Simulation summary

Task: estimate the r²SCAN result for the 99Ru Mössbauer spectrum of CrRuGa (I4mm).
Answer: Ru isomer shift relative to Ru metal -0.33 mm/s, eQV_zz(Ru) 0.11 mm/s, main component Vzz of the EFG tensor at Ru 1.41 ×10²¹ V/m² and electric field gradient asymmetry η at the ruthenium nucleus 0.46

Task: estimate the r²SCAN result for the 99Ru Mössbauer spectrum of La2Mg4RuIr (Amm2).
Answer: Ru isomer shift relative to Ru metal -0.22 mm/s, eQV_zz(Ru) 0.91 mm/s, main component Vzz of the EFG tensor at Ru 11.8 ×10²¹ V/m² and electric field gradient asymmetry η at the ruthenium nucleus 0.31

Task: estimate the r²SCAN result for the 99Ru Mössbauer spectrum of Sc8RuGa2 (C2/m).
Answer: Ru isomer shift relative to Ru metal 0.21 mm/s, eQV_zz(Ru) -0.93 mm/s, main component Vzz of the EFG tensor at Ru -12.0 ×10²¹ V/m² and electric field gradient asymmetry η at the ruthenium nucleus 0.55

Task: estimate the r²SCAN result for the 99Ru Mössbauer spectrum of NaRu(CO3)2 (R-3).
Answer: Ru isomer shift relative to Ru metal -0.70 mm/s, eQV_zz(Ru) 1.53 mm/s, main component Vzz of the EFG tensor at Ru 19.7 ×10²¹ V/m² and electric field gradient asymmetry η at the ruthenium nucleus 0.11

Task: estimate the r²SCAN result for the 99Ru Mössbauer spectrum of Na4U3RuN8 (R-3m).
Answer: Ru isomer shift relative to Ru metal -0.83 mm/s, eQV_zz(Ru) -1.13 mm/s, main component Vzz of the EFG tensor at Ru -14.6 ×10²¹ V/m² and electric field gradient asymmetry η at the ruthenium nucleus 0.00

Task: estimate the r²SCAN result for the 99Ru Mössbauer spectrum of La3Ru2Sn7 (Cmmm).
Answer: Ru isomer shift relative to Ru metal -0.50 mm/s, eQV_zz(Ru) -0.18 mm/s, main component Vzz of the EFG tensor at Ru -2.29 ×10²¹ V/m² and electric field gradient asymmetry η at the ruthenium nucleus 0.17

Q: What does r²SCAN give for the 99Ru Mössbauer spectrum of La2Ru2Si (C2/c)?
A: The Ru isomer shift relative to Ru metal is -0.14 mm/s, the eQV_zz(Ru) is 1.09 mm/s, the main component Vzz of the EFG tensor at Ru is 14.1 ×10²¹ V/m² and the electric field gradient asymmetry η at the ruthenium nucleus is 0.83.

Task: estimate the r²SCAN result for the 99Ru Mössbauer spectrum of RuSbO4 (I4_1md).
Answer: Ru isomer shift relative to Ru metal -0.55 mm/s, eQV_zz(Ru) -0.96 mm/s, main component Vzz of the EFG tensor at Ru -12.4 ×10²¹ V/m² and electric field gradient asymmetry η at the ruthenium nucleus 0.69

Q: What does r²SCAN give for the 99Ru Mössbauer spectrum of Na3RuH7 (P4_2/mnm)?
A: The Ru isomer shift relative to Ru metal is -0.09 mm/s, the eQV_zz(Ru) is -0.64 mm/s, the main component Vzz of the EFG tensor at Ru is -8.26 ×10²¹ V/m² and the electric field gradient asymmetry η at the ruthenium nucleus is 0.34.

Q: What does r²SCAN give for the 99Ru Mössbauer spectrum of MgTiRuRh (F-43m)?
A: The Ru isomer shift relative to Ru metal is -0.22 mm/s and the eQV_zz(Ru) is 0.00 mm/s.

Task: estimate the r²SCAN result for the 99Ru Mössbauer spectrum of Hf3TaRu2 (P4/mmm).
Answer: Ru isomer shift relative to Ru metal -0.08 mm/s, eQV_zz(Ru) -0.05 mm/s, main component Vzz of the EFG tensor at Ru -0.63 ×10²¹ V/m² and electric field gradient asymmetry η at the ruthenium nucleus 0.00

Task: estimate the r²SCAN result for the 99Ru Mössbauer spectrum of Cs2Rb2RuO4 (C2/m).
Answer: Ru isomer shift relative to Ru metal 0.36 mm/s, eQV_zz(Ru) 0.06 mm/s, main component Vzz of the EFG tensor at Ru 0.78 ×10²¹ V/m² and electric field gradient asymmetry η at the ruthenium nucleus 0.32

Q: What does r²SCAN give for the 99Ru Mössbauer spectrum of Ni5RuZn4 (P4/mmm)?
A: The Ru isomer shift relative to Ru metal is -0.01 mm/s, the eQV_zz(Ru) is -0.09 mm/s, the main component Vzz of the EFG tensor at Ru is -1.10 ×10²¹ V/m² and the electric field gradient asymmetry η at the ruthenium nucleus is 0.00.

Task: estimate the r²SCAN result for the 99Ru Mössbauer spectrum of Ti3Ru2Sn3 (P-62m).
Answer: Ru isomer shift relative to Ru metal -0.16 mm/s, eQV_zz(Ru) 0.19 mm/s, main component Vzz of the EFG tensor at Ru 2.40 ×10²¹ V/m² and electric field gradient asymmetry η at the ruthenium nucleus 0.00

Task: estimate the r²SCAN result for the 99Ru Mössbauer spectrum of BaNiRuAs2 (I-4m2).
Answer: Ru isomer shift relative to Ru metal -0.43 mm/s, eQV_zz(Ru) -0.12 mm/s, main component Vzz of the EFG tensor at Ru -1.50 ×10²¹ V/m² and electric field gradient asymmetry η at the ruthenium nucleus 0.00

Q: What does r²SCAN give for the 99Ru Mössbauer spectrum of RaLaNiRuO6 (I-4)?
A: The Ru isomer shift relative to Ru metal is -0.03 mm/s, the eQV_zz(Ru) is 0.09 mm/s, the main component Vzz of the EFG tensor at Ru is 1.18 ×10²¹ V/m² and the electric field gradient asymmetry η at the ruthenium nucleus is 0.03.

Q: What does r²SCAN give for the 99Ru Mössbauer spectrum of Sr2RuAgN (P4/mmm)?
A: The Ru isomer shift relative to Ru metal is 0.04 mm/s, the eQV_zz(Ru) is -1.65 mm/s, the main component Vzz of the EFG tensor at Ru is -21.2 ×10²¹ V/m² and the electric field gradient asymmetry η at the ruthenium nucleus is 0.00.

Q: What does r²SCAN give for the 99Ru Mössbauer spectrum of Sc2MnRu3 (P6_3/mmc)?
A: The Ru isomer shift relative to Ru metal is 0.21 mm/s.